Computed values

DFT-r2SCAN run on La2CP (P1, no. 1), (100) surface, top layer La, then 2 P finished: WF = 2.87 eV
DFT-r2SCAN run on 2H-MoS2 (P63/mmc), C on S's site next to Se on S's site (remark: C_S–Se_S(-1) has its parts in two layers) finished: pairing energy (positive = bound) for (C_S-Se_S)⁻ from C_S⁻ + Se_S⁰ = 0.03 eV
DFT-r2SCAN run on BiKCsO3 (C2/c, no. 15) finished: Bi 6p orbital occupancy per atom = 1.3, occupied Bi 6p band center relative to the Fermi level = -4.80 eV, O 2p orbital occupancy per atom = 5.1, occupied O 2p band center relative to the Fermi level = -3.17 eV
DFT-r2SCAN run on PaIO6 (R-3, no. 148) finished: electron effective mass = 3.00 m_0
DFT-HSE06 run on tetragonal CuInS2(110) deposited on cubic AlAs(110) finished: Ev(CuInS2) - Ev(AlAs) = -0.13 eV
DFT-HSE06 run on HoCe2Rb3S6 (C2/m, no. 12) (remark: 4f levels left out) finished: calculated Eg^dir = 2.97 eV
DFT (LDA) run on Pt3Rh4Fe2 (C2/m, no. 12) (remark: not the ground state) finished: electronic density of states near the Fermi level (within about 0.4 eV) = 1.323 states/eV per atom, spin polarisation of the electronic states near the Fermi level = 4.60 %, maximum site-projected spin moment = 2.674 μ_B
DFT-HSE06 run on CaLi (Pm-3m) finished: single-crystal elastic constant C44 = 10.73 GPa, Poisson's ratio (Hill) = 0.262, longitudinal wave speed cL in a polycrystal = 4.869 km s⁻¹, transverse elastic wave velocity in the polycrystal = 2.764 km s⁻¹, Debye temperature derived from elastic moduli = 286.8 K
DFT-HSE06 run on CoMnFeP3O12 (Pm, no. 6) finished: largest absolute integrated magnetization in any Fe atomic sphere = 4.02 μ_B, largest absolute integrated magnetization in any Mn atomic sphere = 3.29 μ_B, largest absolute integrated magnetization in any Co atomic sphere = 3.06 μ_B, largest absolute integrated magnetization in any O atomic sphere = 0.15 μ_B
r2SCAN+rVV10 run on Ima2 Ba2In2O5(100) on Pm-3m SrTiO3(100) finished: shortest distance across the interface = 1.84 Å, interface dipole barrier = -0.720 eV
r2SCAN+rVV10 run on Bi2Sn2Hg (I4/mmm, no. 139) (remark: elastically unstable) finished: second-order elastic constant C11 = 13.2 GPa, second-order elastic constant C12 = 29.1 GPa, second-order elastic constant C13 = 23.1 GPa, second-order elastic constant C33 = 42.9 GPa, second-order elastic constant C44 = -2.0 GPa, second-order elastic constant C66 = 9.9 GPa
DFT-r2SCAN run on Zr3Zn11 (Immm) finished: real relative permittivity (n² − k²) at 633 nm = -1.4, Im(ε) at 633 nm = 18
DFT-r2SCAN run on Ni2Mg5Y4 (P2/m, no. 10) finished: EFG Vzz (Ni) = 5.38 ×10²¹ V/m², (Vxx − Vyy)/Vzz at the Ni site = 0.07, Ni quadrupolar coupling constant CQ (absolute value) = 21.1 MHz, highest pure quadrupole resonance frequency of nickel = 10.5 MHz
r2SCAN+rVV10 run on cubic Gd2Ti2O7(110) deposited on monoclinic Cu2SiS3(010) finished: work of separation = 0.97 J/m², shortest distance across the interface = 1.63 Å, interface dipole barrier = -1.74 eV
r2SCAN+rVV10 with HSE06 band edges run on cubic BN(111)B deposited on rhombohedral Ca2AsI(0001) finished: Ev(BN) - Ev(Ca2AsI) = -0.20 eV, Ec(BN) - Ec(Ca2AsI) = 3.48 eV
DFT-PBEsol run on Nb5S4 (I4/m, no. 87) finished: minimum optical phonon frequency ω_min at the Γ point (imaginary modes negative) = 144.4 cm^-1
DFT-r2SCAN run on K3Ca2RuO6 (C2/m) finished: K 3p orbital occupancy per atom = 5.9, barycentre of the filled part of the K 3p band referenced to the valence band edge Ev = -13.08 eV, Ru 4d orbital occupancy per atom = 5.6, barycentre of the filled part of the Ru 4d band referenced to the valence band edge Ev = -3.77 eV, O 2p orbital occupancy per atom = 5.2, barycentre of the filled part of the O 2p band referenced to the valence band edge Ev = -2.05 eV
DFT-r2SCAN run on L12 InPt3 (Pm-3m, no. 221), T = 300 K (remark: metallic, and in good metals electrons carry most of the heat; the lattice part leaves out scattering by electrons, so may be too high) finished: electronic thermal conductivity κe at room temperature estimated using the Wiedemann-Franz law = 35 W/(m·K), κ_lat = 3.9 W/(m·K), lattice thermal conductivity κl in the absence of isotopic disorder = 3.9 W/(m·K), lattice thermal conductivity κL for 100 nm grains = 3.0 W/(m·K), lattice heat diffusivity = 1.6 mm²/s, volumetric specific heat at constant volume = 2.49 MJ/(m³ K), heat-capacity-weighted anharmonic phonon linewidth as a percentage of frequency = 2.9
PET-OMAD-S+D3(BJ) (machine-learned potential) run on RbMgSbCl6 (P312) finished: GH = 5.88 GPa, E_Hill = 15.92 GPa, single-crystal elastic constant C11 = 35.77 GPa, single-crystal elastic constant C12 = 24.92 GPa, single-crystal elastic constant C13 = 14.64 GPa, single-crystal elastic constant C33 = 14.78 GPa
DFT-PBEsol run on Cu5V (Cmmm, no. 65) finished: total magnetic moment per atom = 0.36 μB/atom
DFT-r2SCAN run on Al2La3 (P4/mbm, no. 127) finished: unscreened free-carrier plasma energy ħω_p = 2.85 eV, minimum unscreened ħω_p over polarizations = 2.15 eV, lowest plasmon energy = 11.58 eV, Q_LSP (−ε′/ε″) at 633 nm = 0.34, solar-weighted absorptance of an optically thick sample = 38 %, T_lum (film thickness 10 nm) = 31 %
HSE06 with spin–orbit coupling run on PtCaO3 (Cmcm, no. 63), hole transport finished: maximum S²σ/τ at room temperature = 26 ×10¹⁰ W/(m K² s), maximum S²σ/τ at 600 K = 39 ×10¹⁰ W/(m K² s), maximum S²σ/τ at 900 K = 41 ×10¹⁰ W/(m K² s)
r2SCAN+U run on CoCuO2 delafossite, T = 300 K finished: 3rd-order/2nd-order force ratio in percent for thermal displacements with classical statistics = 13, percent of heat-carrying phonon scattering due to four-phonon processes = 11, Wigner coherence term as a percentage of total κL = 0.00
r2SCAN+rVV10 run on Eu2KCsI6 (Amm2, no. 38) finished: calculated Eg^dir = 1.25 eV, calculated fundamental gap including spin–orbit effects = 0.97 eV